compound	symmetry	system	theory	remark	result
ZnBeSi2P4	I-4	point defect Al_{Si}, 2b (0 0 0.5), allowed μi giving the lowest defect E_form	r2SCAN with HSE06 band edges	-	defect formation energy ΔHD,q (q = 0, EF = EV) 1.10 eV; defect formation energy ΔHD,q (q = -1, EF = EV) 1.17 eV
CuLiCO3	P21/c	point defect F_{O}, Wyck. 4e, frac. coords 0.15 0.24 0.45, defect's lowest-energy growth limit	r2SCAN with HSE06 band edges	-	defect formation energy ΔHD,q (q = +1, EF = EV) 1.42 eV; defect formation energy ΔHD,q (q = 0, EF = EV) 2.27 eV; defect formation energy ΔHD,q (q = -1, EF = EV) 3.66 eV
IrBiSe	P213	point defect F_{Se}, in the growth regime where the defect forms most readily	r2SCAN with HSE06 band edges	further charges may be stable	defect formation energy ΔHD,q (q = +1, EF = EV) 1.67 eV; defect formation energy ΔHD,q (q = 0, EF = EV) 2.83 eV
Ga2CuAsSe2	I-4m2	point defect N_{Se}, in the growth regime where the defect forms most readily	r2SCAN with HSE06 band edges	-	defect formation energy ΔHD,q (q = 0, EF = EV) 2.74 eV; defect formation energy ΔHD,q (q = -1, EF = EV) 2.79 eV
ordered Ba1.5Sr1.5SbN	P63/mmc	point defect Mn_{Sr}, in the growth regime where the defect forms most readily	r2SCAN+rVV10 with HSE06 band edges	further charges may be stable	defect formation energy ΔHD,q (q = -2, EF = EV) 3.83 eV; defect formation energy ΔHD,q (q = -3, EF = EV) 5.62 eV
Au2Se3O10	Cmc21	point defect Cu_{i}, in equilibrium with the host's decomposition products	r2SCAN+rVV10 with HSE06 band edges	further charges may be stable	defect formation energy ΔHD,q (q = +2, EF = EV) -1.16 eV; defect formation energy ΔHD,q (q = +1, EF = EV) -0.20 eV
SnBiBS4	P21	point defect Be_{B}, in the growth regime where the defect forms most readily	r2SCAN+rVV10 with HSE06 band edges	further charges may be stable	defect formation energy ΔHD,q (q = +1, EF = EV) 1.13 eV; defect formation energy ΔHD,q (q = -1, EF = EV) 2.03 eV
Bi2Se2S	R3m	F on Se's site, site 3a at 0 0 0.39, in the growth that favours it most	r2SCAN+rVV10 with HSE06 band edges	-	defect formation energy ΔHD,q (q = +1, EF = EV) -0.16 eV; defect formation energy ΔHD,q (q = 0, EF = EV) 0.95 eV
antifluorite Na2Se	-	point defect V_{Se}, in the growth regime where the defect forms most readily	r2SCAN+rVV10 with HSE06 band edges	further charges may be stable	defect formation energy ΔHD,q (q = +2, EF = EV) -2.81 eV; defect formation energy ΔHD,q (q = +1, EF = EV) -1.56 eV; defect formation energy ΔHD,q (q = 0, EF = EV) 0.76 eV
Ga2BaSi2O8	C2/c	point defect Ga_{Si}, Wyckoff site 8f, x = 0.14, y = 0.07, z = 0.9, optimal growth conditions for forming this defect	r2SCAN with HSE06 band edges	-	defect formation energy ΔHD,q (q = 0, EF = EV) 2.07 eV; defect formation energy ΔHD,q (q = -1, EF = EV) 4.04 eV
ZnAg2SiS4	Pmn21	point defect V_{S}, 2a site (0, 0.39, 0.85), most favorable growth conditions for the defect	r2SCAN with HSE06 band edges	-	defect formation energy ΔHD,q (q = +2, EF = EV) 0.86 eV; defect formation energy ΔHD,q (q = +1, EF = EV) 1.88 eV; defect formation energy ΔHD,q (q = 0, EF = EV) 1.68 eV; defect formation energy ΔHD,q (q = -1, EF = EV) 3.82 eV; defect formation energy ΔHD,q (q = -2, EF = EV) 6.11 eV
C8H8O2	P21/c	point defect Cl_{O}, Wyckoff position 4e at (0.11, 0.05, 0.87), chemical potentials fixed by the host's decomposition products	r2SCAN+rVV10 with HSE06 band edges	further charges may be stable	defect formation energy ΔHD,q (q = 0, EF = EV) 1.82 eV; defect formation energy ΔHD,q (q = -1, EF = EV) 6.35 eV
BeAg2GeS4	I-4	point defect Fe_{Ge}, in the growth regime where the defect forms most readily	r2SCAN with HSE06 band edges	further charges may be stable	defect formation energy ΔHD,q (q = 0, EF = EV) 0.89 eV; defect formation energy ΔHD,q (q = -1, EF = EV) 1.77 eV; defect formation energy ΔHD,q (q = -2, EF = EV) 4.25 eV; defect formation energy ΔHD,q (q = -3, EF = EV) 7.30 eV
Bi2AgSe3Cl	P21/m	point defect Sr_{Ag}, in the growth regime where the defect forms most readily	r2SCAN+rVV10 with HSE06 band edges	-	defect formation energy ΔHD,q (q = +1, EF = EV) 1.02 eV; defect formation energy ΔHD,q (q = 0, EF = EV) 2.12 eV
orthorhombic Sb2O3	Pccn	point defect Li_{i}, in the growth regime where the defect forms most readily	r2SCAN with HSE06 band edges	further charges may be stable	defect formation energy ΔHD,q (q = +1, EF = EV) -0.80 eV
ordered Cd0.5Zn0.5S	Pmc21	point defect H_{i}, in the growth regime where the defect forms most readily	r2SCAN with HSE06 band edges	-	defect formation energy ΔHD,q (q = +1, EF = EV) 0.22 eV; defect formation energy ΔHD,q (q = -1, EF = EV) 4.22 eV
pyrite-type CdS2	Pa-3	point defect N_{S}, in the growth regime where the defect forms most readily	r2SCAN with HSE06 band edges	further charges may be stable	defect formation energy ΔHD,q (q = +1, EF = EV) 4.01 eV; defect formation energy ΔHD,q (q = -1, EF = EV) 4.19 eV
wolframite-type MgWO4	P2/c	Li on Mg's site, in the growth that favours it most	r2SCAN with HSE06 band edges	further charges may be stable	defect formation energy ΔHD,q (q = +1, EF = EV) 1.98 eV; defect formation energy ΔHD,q (q = 0, EF = EV) 1.81 eV; defect formation energy ΔHD,q (q = -1, EF = EV) 2.86 eV
TiGeO4	P21/c	point defect Al_{Ti}, in the growth regime where the defect forms most readily	r2SCAN with HSE06 band edges	further charges may be stable	defect formation energy ΔHD,q (q = +1, EF = EV) 1.78 eV; defect formation energy ΔHD,q (q = -1, EF = EV) 1.62 eV
brannerite-type V2ZnO6	-	point defect F_{O}, Wyckoff position 4i (0.35, 0, 0.89), at the chemical potential limit that most favours the defect	r2SCAN with HSE06 band edges	-	defect formation energy ΔHD,q (q = +1, EF = EV) -2.09 eV; defect formation energy ΔHD,q (q = 0, EF = EV) 0.29 eV
ordered GaSb0.5P0.5	I-42d	point defect V_{P}, in the growth regime where the defect forms most readily	r2SCAN with HSE06 band edges	-	defect formation energy ΔHD,q (q = -3, EF = EV) 5.43 eV
Zn2MoO7Te	P21	point defect F_{O}, 2a site (0.25, 0.99, 0.05), most favorable growth conditions for the defect	r2SCAN with HSE06 band edges	further charges may be stable	defect formation energy ΔHD,q (q = +1, EF = EV) -2.30 eV
SrAl2Sb2O7	R32	Te on Sb's site, in the growth that favours it most	r2SCAN with HSE06 band edges	-	defect formation energy ΔHD,q (q = +1, EF = EV) -0.55 eV; defect formation energy ΔHD,q (q = 0, EF = EV) 2.62 eV; defect formation energy ΔHD,q (q = -1, EF = EV) 6.21 eV; defect formation energy ΔHD,q (q = -2, EF = EV) 10.16 eV; defect formation energy ΔHD,q (q = -3, EF = EV) 14.36 eV
CuAu-ordered GaAs0.5P0.5	P-4m2	point defect V_{As}, in the growth regime where the defect forms most readily	r2SCAN with HSE06 band edges	-	defect formation energy ΔHD,q (q = -3, EF = EV) 6.86 eV
SmSeO3Cl	Pnma	point defect N_{O}, defect on 8d at 0.14, 0.58, 0.07, atomic chemical potentials from the phases the material would decompose to	r2SCAN with HSE06 band edges	-	defect formation energy ΔHD,q (q = 0, EF = EV) 4.33 eV; defect formation energy ΔHD,q (q = -1, EF = EV) 6.63 eV
Cd5Se4S	P3m1	S vacancy, site 1b at 1/3 2/3 0.02, in the growth that favours it most	r2SCAN+rVV10 with HSE06 band edges	further charges may be stable	defect formation energy ΔHD,q (q = +2, EF = EV) -0.30 eV; defect formation energy ΔHD,q (q = +1, EF = EV) 0.89 eV; defect formation energy ΔHD,q (q = 0, EF = EV) 1.06 eV
grossular (Al2Ca3Si3O12)	-	point defect F_{O}, in the growth regime where the defect forms most readily	r2SCAN with HSE06 band edges	-	defect formation energy ΔHD,q (q = +1, EF = EV) -3.01 eV; defect formation energy ΔHD,q (q = 0, EF = EV) 2.95 eV; defect formation energy ΔHD,q (q = -1, EF = EV) 8.21 eV
BiSe2	C2/m	point defect Cl_{Se}, Wyckoff position 4i (0.35, 0, 0.39), at the chemical potential limit that most favours the defect	r2SCAN+rVV10 with HSE06 band edges	-	defect formation energy ΔHD,q (q = +1, EF = EV) -0.17 eV; defect formation energy ΔHD,q (q = 0, EF = EV) 0.86 eV
ordered Ga0.25Al0.75P	P-43m	point defect Al_{i}, in the growth regime where the defect forms most readily	r2SCAN with HSE06 band edges	further charges may be stable	defect formation energy ΔHD,q (q = +3, EF = EV) -0.14 eV; defect formation energy ΔHD,q (q = +2, EF = EV) 0.93 eV
H-type La2Si2O7	-	point defect C_{O}, Wyckoff position 2i (0.3, 0.9, 0.98), at the chemical potential limit that most favours the defect	r2SCAN with HSE06 band edges	further charges may be stable	defect formation energy ΔHD,q (q = +4, EF = EV) -7.91 eV; defect formation energy ΔHD,q (q = +3, EF = EV) -5.21 eV; defect formation energy ΔHD,q (q = +2, EF = EV) -2.28 eV; defect formation energy ΔHD,q (q = +1, EF = EV) 0.57 eV; defect formation energy ΔHD,q (q = 0, EF = EV) 3.73 eV; defect formation energy ΔHD,q (q = -1, EF = EV) 6.95 eV
ErNaO2	C2/c	point defect V_{O}, Wyckoff site 8f, x = 0.21, y = 0.44, z = 0.21, optimal growth conditions for forming this defect	r2SCAN with HSE06 band edges	-	defect formation energy ΔHD,q (q = +2, EF = EV) -4.77 eV; defect formation energy ΔHD,q (q = +1, EF = EV) -2.09 eV; defect formation energy ΔHD,q (q = 0, EF = EV) 2.06 eV; defect formation energy ΔHD,q (q = -1, EF = EV) 7.95 eV; defect formation energy ΔHD,q (q = -2, EF = EV) 14.27 eV
epsilon-Bi2O3	-	point defect Mg_{Bi}, in the growth regime where the defect forms most readily	r2SCAN with HSE06 band edges	-	defect formation energy ΔHD,q (q = +1, EF = EV) 1.94 eV; defect formation energy ΔHD,q (q = 0, EF = EV) 2.42 eV; defect formation energy ΔHD,q (q = -1, EF = EV) 3.14 eV